DFT results

1. ordered RbI0.25Br0.75 (Pm-3m, #221): HSE calculated smallest direct band-gap energy Eg,dir 5.21 eV
2. ordered LiMg0.5Cd0.5Sb (P-4m2, #115): HSE calculated smallest direct band-gap energy Eg,dir 1.59 eV, density 4.44 g/cm³
3. calcium cadmium tin oxide (CaCdSn2O6) (R3, #146): HSE calculated smallest direct band-gap energy Eg,dir 3.28 eV, density 6.47 g/cm³, decomposition energy ΔEd (compound minus competing phases) 35 meV atom⁻¹
4. cesium lutetium indium fluoride (CsLuInF7) (P4mm, #99): HSE calculated smallest direct band-gap energy Eg,dir 6.88 eV